FeSn contact to ZnSe(001)
functional: r2SCAN with HSE06 band edges
remark: this method failed its lab check
electron barrier: 1.05 eV
hole barrier: 1.24 eV